crystal & space group & method & remark & result \\
\hline
half-Heusler LiCaP & F-43m & r2SCAN+rVV10 & - & net magnetic moment per formula unit 0.00 μB \\
LiAgTe & F$\bar{4}$3m & r2SCAN+rVV10 & - & magnetic moment per formula unit 0.00 μB \\
monoclinic LuNiO$_3$ & - & DFT-HSE06 & - & net magnetic moment 1.0 μB/formula unit \\
Pd$_2$S$_3$Cl & C2/m & rev-vdW-DF2 & - & total magnetic moment per formula unit 0.00 μB \\
NH$_4$Br$_2$ & I4mm & r2SCAN+rVV10 & - & magnetic moment per formula unit 0.00 μB \\
CsCrP$_2$S$_7$ & C2 & DFT-PBEsol & other calculations of this phase find no net moment & magnetic moment 3.00 μB/formula unit \\
RbPuCl$_6$ & P$\bar{3}$1c & r2SCAN+U & - & net magnetic moment per formula unit 0.00 μB \\
Ta$_2$PtAl$_3$ & P6$_3$/mmc & DFT-r2SCAN & - & total spin moment 0.00 μB per formula unit \\
ZrNb$_5$ & P4/mmm & DFT-r2SCAN & - & total magnetic moment 0.00 μB per formula unit \\
Gd$_6$IrAu$_2$ & P$\bar{6}$2m & DFT-r2SCAN & - & net moment 48.29 μB/formula unit \\
La2Co3AgSi4 & C222 & mBEEF & another spin order may be lower & net moment per formula unit 3.17 μB \\
Na2Sn(SeO4)2 & R-3m & DFT-r2SCAN & - & net magnetic moment 0.00 μB per formula unit \\
Na$_4$CoO$_4$ & P$\bar{4}$2$_1$c & DFT-PBE & - & net magnetic moment 0.00 μB/formula unit \\
K$_2$PdBr$_2$F$_2$ & Cmmm & r2SCAN+rVV10 & - & net moment 0.00 μB per formula unit \\
Ti$_8$OsCu$_2$Te & Cmcm & HSE06+D3 & - & total magnetic moment per formula unit 0.00 μB \\
Bi$_3$TeO$_7$ & C222$_1$ & DFT-r2SCAN & - & total magnetic moment 0.00 μB/formula unit \\
YNi$_4$Ag & F$\bar{4}$3m & DFT-r2SCAN & - & magnetic moment 1.39 μB per formula unit \\
RhAg & Pm-3m & optB88-vdW & another spin order may be lower & net magnetic moment per formula unit 1.08 μB \\
tetragonal SrRuO$_3$ & I4/mcm & mBEEF & - & magnetic moment per formula unit 2.0 μB \\
Cu$_2$HgGeTeSe$_3$ & Cm & DFT-r2SCAN & - & total magnetic moment per formula unit 0.00 μB \\
AsF$_3$ & R3m & r2SCAN+rVV10 & - & magnetic moment 0.00 μB per formula unit \\
Sr$_5$Al & C2/m & DFT-r2SCAN & - & net moment 0.00 μB per formula unit \\
In$_2$Rh$_2$O$_7$ & Fd$\bar{3}$m & DFT-r2SCAN & - & net magnetic moment per formula unit 2.00 μB \\
SbNi$_2$GaO$_6$ & R3 & DFT-r2SCAN & - & magnetic moment 0.00 μB/formula unit \\